Calculations on Eu2CuS2O14Te2 [P-1, triclinic] with r²SCAN+U yield a hull distance of 0.0 meV per atom, a density of 5.22 g/cm³ and an energy of formation including the spin-orbit interaction of -1.917 eV per atom.
With DFT (r2SCAN), we obtain for Pu3ZnTl2O12 [C2/m, monoclinic] a volume per atom of 17.1 Å³/atom.
With DFT (r2SCAN), we obtain for TiBiSe2 [C2/c, monoclinic] an elastic constant C46 of -3.5 GPa.
With DFT (r2SCAN), we obtain for C10H17 [P-1, triclinic] a r2SCAN electronic dielectric constant of 2.76.
With PBEsol+DMFT at 600 K with a fixed double counting, we obtain for VMnC [Pmn21] (double counting: fixed, bands: pbesol, kelvin: 600) a DMFT magnetic-ion character of the band-edge states (lesser of the two edge values, 0 if there is no gap or a broad band defines it) of 0.00 %.
Calculations on dizirconium silicide (Zr2Si) [I4/mcm, tetragonal] with DFT (r2SCAN) yield a λ × mean-squared phonon energy from r2SCAN (SOC correction included, if any) of 126 meV² and a r2SCAN logarithmically averaged phonon energy ħω_log, with the spin-orbit coupling correction if any of 21.6 meV.
Calculations on NpPd2Cs2S4 [C2/m, monoclinic] with r²SCAN+rVV10 yield a formation energy of -1.24 eV per atom.
Calculations on Mg_Ga in rhombohedral gallium fluoride with hybrid DFT (HSE06) (remark: further charges may be stable) yield a (−/0) level relative to the valence band maximum of 1.31 eV and a (−/0) level's depth below the conduction band minimum of 6.44 eV.
Calculations on Hg_Zn in ZnCo2Zr [P4/mmm, tetragonal] (substituted fraction x = 1/8) with hybrid DFT (HSE06) yield an energy of substitution of 1.01 eV.
Calculations on A15 V3Pt [Pm-3n] with DFT (r2SCAN) yield a bulk modulus of 212 GPa.
With DFT (r2SCAN), we obtain for HfMn6Ga2Sn4 [P6/mmm] a Hf 5d electron count per atom (filled states) of 3.1, a mean energy of the filled hafnium 5d states measured from the Fermi level of -2.17 eV, a Mn 3d electron count per atom (filled states) of 5.7, a mean energy of the filled manganese 3d states measured from the Fermi level of -2.90 eV, a Ga 4s electron count per atom (filled states) of 1.2 and a mean energy of the filled gallium 4s states measured from the Fermi level of -7.12 eV.
Calculations on La0.58Ba0.42O1.29 glass with r²SCAN+rVV10 (remark: a learned potential made the glass; this method failed its lab check; its conductivities tend to be low) yield a vibrational thermal conductivity at 100 K in the Allen–Feldman model of 0.401 W/mK, a vibrational thermal conductivity at 150 K in the Allen–Feldman model of 0.497 W/mK, a vibrational thermal conductivity at 200 K in the Allen–Feldman model of 0.553 W/mK, a vibrational thermal conductivity at 250 K in the Allen–Feldman model of 0.586 W/mK, a vibrational thermal conductivity at 400 K in the Allen–Feldman model of 0.631 W/mK and a vibrational thermal conductivity at 500 K in the Allen–Feldman model of 0.643 W/mK.